First-principles data

SevenNet-l3i5+D3(BJ) (machine-learned potential) run on Ba2LaO3F (P4/nmm) finished: conventional cell volume = 292.9 Å³, number of atoms in the cell = 14
r2SCAN run on Ga₄ZnBe₃As₄Te₄ (P222₁) finished: conventional cell volume (32 atoms) = 749.8 Å³
rev-vdW-DF2 run on Ga₃In (Pm-3m) finished: conventional cell volume (4 atoms) = 84.00 Å³, volume per atom = 21.00 Å³
PET-OMAD-S (machine-learned potential) run on Cs₂GeCl₆ (Fm-3m) finished: conventional cell volume (36 atoms) = 1064 Å³
PBEsol run on PtAgSn6 (R-3) finished: conventional cell volume (hexagonal axes) = 588.2 Å³, number of atoms in the cell = 24
optB86b-vdW run on β-BiAgSe₂ finished: conventional cell volume (hexagonal axes) = 295.2 Å³, number of atoms in the cell = 12, volume per atom = 24.60 Å³
r2SCAN run on Zr₂LiN₃ (R3m) finished: conventional cell volume (hexagonal axes, Z = 3) = 223.0 Å³
PBE run on Al₂Ru (Pmmn) finished: conventional cell volume = 100.6 Å³, number of atoms in the cell = 6, volume per atom = 16.77 Å³
WC run on TiZrCa₂O₆ (Amm2) (remark: doubtful: it relaxed to a cell whose proportions differ from the given one's by over 8%) finished: conventional cell volume (20 atoms) = 258.2 Å³
r2SCAN run on Cd₅B₃O₉F (Cm) finished: conventional cell volume = 432.0 Å³, number of formula units Z = 2
r2SCAN run on Li2CaMgBi2 (P-4m2) finished: conventional cell volume (Z = 1) = 172.1 Å³
PBEsol run on VMnAs₂Br₂ (Pm) finished: conventional cell volume = 120.8 Å³, number of formula units Z = 1